Computed values

| Formula | Space group | Functional | Remark | Result |
|---|---|---|---|---|
| AlCuAg2 | P4/mmm, No. 123 | HISS | - | unit cell volume 61.90 Å³; number of formula units Z 1 |
| fcc Ta | - | DFT (PBEsol) | - | unit cell volume 72.99 Å³; number of atoms in the cell 4 |
| Cd3SeTe2 | Imm2, No. 44 | DFT (PBE) | - | unit cell volume (Z = 2) 403.8 Å³ |
| Sn3TiO5 | P21/m, No. 11 | r2SCAN+rVV10 | - | unit cell volume 1116 Å³; number of formula units Z 8 |
| CuSiO3 | Pmma, No. 51 | PBE+D3(BJ) | not the ground state | unit cell volume 114.9 Å³; number of atoms in the cell 10 |
| B3PAsSb | Cm, No. 8 | PET-OMat-S (machine-learned potential) | - | unit cell volume 173.8 Å³; number of formula units Z 2; volume per atom 14.48 Å³ |
| Pb3CdZr5 | P63/mcm, No. 193 | DFT (PBEsol) | - | unit cell volume 394.9 Å³; number of atoms in the cell 18; volume per atom 21.94 Å³ |
| YBS3 | Pna21 | r2SCAN meta-GGA | - | unit cell volume 385.2 Å³; number of formula units Z 4 |
| Hf2SiGeO8 | C222 | SevenNet-l3i5+D3(BJ) (machine-learned potential) | - | unit cell volume 285.1 Å³; number of formula units Z 2 |
| Y2Se3O9 | P63/m, No. 176 | r2SCAN meta-GGA | - | unit cell volume (Z = 2) 519.7 Å³ |
| CuKTe | P63/mmc, No. 194 | r2SCAN meta-GGA | - | unit cell volume (18 atoms) 517.5 Å³ |
| ZrCu3 | P63/mmc | EAM (force field) | doubtful: it relaxed to a cell whose proportions differ from the given one's by over 8% | unit cell volume (8 atoms) 108.9 Å³ |
| Mo2KF7 | Fm-3m, No. 225 | r2SCAN+U | - | unit cell volume 558.0 Å³; number of atoms in the cell 40 |
| Ni2BaP2O8 | R-3, No. 148 | PBE+U | - | unit cell volume (hexagonal axes, Z = 3) 481.3 Å³ |
| PbFCl | F-43m, No. 216 | PET-OMat-S (machine-learned potential) | - | unit cell volume (12 atoms) 288.8 Å³ |
| Cu2O | Cmcm, No. 63 | r2SCAN+D4 | - | unit cell volume (Z = 4) 153.8 Å³ |
| PbFe3Si2 | P-6m2, No. 187 | BEEF-vdW | - | unit cell volume 93.61 Å³; number of atoms in the cell 6 |
| Au3Ag3La2Ca | P-62m, No. 189 | PET-OMat-S (machine-learned potential) | - | unit cell volume (Z = 1) 220.8 Å³ |
| CoNi4Si10 | Immm | DFT (PBE) | - | unit cell volume 397.7 Å³; number of formula units Z 2 |
| Re3N | P-6m2, No. 187 | r2SCAN meta-GGA | - | unit cell volume (Z = 1) 48.84 Å³; volume per atom 12.21 Å³ |
| Fe9Te8 | P4mm, No. 99 | r2SCAN meta-GGA | - | unit cell volume 409.2 Å³; number of atoms in the cell 17 |
| CuAg | P-3m1 | r2SCAN+SOC | - | unit cell volume 58.42 Å³; number of atoms in the cell 4 |
| HgCdTe2 | P3m1, No. 156 | DFT (PBEsol) | - | unit cell volume (4 atoms) 137.8 Å³ |
| V2BaO5 | C2/m, No. 12 | DFT (PBEsol) | doubtful | unit cell volume 561.7 Å³; number of atoms in the cell 48 |